First-principles data

monoclinic potassium actinium bismuth telluride K₂AcBiTe₄ in P2/m, monoclinic
functional: DFT-PBEsol
cell volume: 305.7 Å³
number of formula units Z: 1
volume per atom: 38.21 Å³

cubic Ag-Au-Sn compound AgAuSn in F4̄3m, cubic
functional: DFT-PBEsol
cell volume (12 atoms): 261.2 Å³

TlPtO3 in Fd-3m
functional: DFT-r2SCAN
cell volume (Z = 16): 1070 Å³

orthorhombic La₄NiPt₅Mn₂Si₈ in Fmm2, orthorhombic
functional: DFT-r2SCAN
cell volume (Z = 4): 1439 Å³